Task: estimate the r2SCAN meta-GGA result for La2Zn5Pb [Cmcm].
Answer: principal component of the electric field gradient at the lead site -20.3 ×10²¹ V/m² and EFG asymmetry (Pb) 0.37

Q: What does r2SCAN+U give for TlCaCeBr6 [P-31c]?
A: The principal component of the electric field gradient at the thallium site is 0.188 ×10²¹ V/m², the EFG asymmetry (Tl) is 0.00, the principal component of the electric field gradient at the calcium site is 0.098 ×10²¹ V/m², the EFG asymmetry (Ca) is 0.00, the Ca quadrupolar coupling magnitude is 0.096 MHz and the highest Ca NQR frequency is 0.021 MHz.

Q: What does r2SCAN meta-GGA give for ScCuGe [No. 62]?
A: The principal component of the electric field gradient at the scandium site is -1.06 ×10²¹ V/m², the EFG asymmetry (Sc) is 0.74, the Sc quadrupolar coupling magnitude is 5.66 MHz, the highest Sc NQR frequency is 1.14 MHz, the principal component of the electric field gradient at the copper site is -1.18 ×10²¹ V/m² and the EFG asymmetry (Cu) is 0.48.

Q: What does r2SCAN+rVV10 give for Y₄GePTe₂ [No. 10]?
A: The principal component of the electric field gradient at the germanium site is 0.86 ×10²¹ V/m², the EFG asymmetry (Ge) is 0.52, the Ge quadrupolar coupling magnitude is 4.07 MHz, the highest Ge NQR frequency is 0.664 MHz, the principal component of the electric field gradient at the phosphorus site is -0.49 ×10²¹ V/m² and the EFG asymmetry (P) is 0.67.

Task: estimate the r2SCAN meta-GGA result for W₆Mo₅Fe [No. 2].
Answer: principal component of the electric field gradient at the iron site -0.69 ×10²¹ V/m² and EFG asymmetry (Fe) 0.75

Q: What does r2SCAN meta-GGA give for Pd₅Cu₂Au₄ [No. 12]?
A: The principal component of the electric field gradient at the copper site is -0.62 ×10²¹ V/m², the EFG asymmetry (Cu) is 0.84, the Cu quadrupolar coupling magnitude is 3.31 MHz and the highest Cu NQR frequency is 1.84 MHz.

Task: estimate the r2SCAN+U result for Cs3SrPu2Cl9 [P-3m1].
Answer: principal component of the electric field gradient at the strontium site -0.33 ×10²¹ V/m², EFG asymmetry (Sr) 0.00, Sr quadrupolar coupling magnitude 2.40 MHz and highest Sr NQR frequency 0.400 MHz

Q: What does r2SCAN meta-GGA give for Sc₅BSe₄ [No. 87]?
A: The principal component of the electric field gradient at the boron site is 0.68 ×10²¹ V/m², the EFG asymmetry (B) is 0.00, the B quadrupolar coupling magnitude is 0.666 MHz, the highest B NQR frequency is 0.333 MHz, the principal component of the electric field gradient at the selenium site is 3.14 ×10²¹ V/m² and the EFG asymmetry (Se) is 0.15.